{"compound": "Li4GdOsO6", "space_group": "No. 5", "method": "r²SCAN", "ΔE_hull [meV/atom]": 40, "cohesive energy [eV per atom]": 5.15, "mass density [g cm⁻³]": 6.19, "formation energy E_f calculated with spin–orbit coupling (SOC) [eV per atom]": -2.189}